Simulation summary

We ran a learned potential, harmonic, on a structure that the potential relaxed and DFT didn't on Na2W2O7 (Ima2) and found that its frequency of the softest zone-centre optic mode with a machine-learning interatomic potential (negative when imaginary) is 62 1/cm, its ω_max(Γ) (MLIP, no LO-TO splitting) is 1008 1/cm, its MLIP-predicted frequency of the softest cell-doubling mode (negative for an unstable mode) is 26 1/cm, its largest imaginary phonon frequency from a machine-learning potential (given as negative, 0 if none) is 0 1/cm, its highest phonon frequency from a machine-learned interatomic potential is 1011 1/cm and its mean phonon frequency ⟨ω⟩ (MLIP) is 359 1/cm.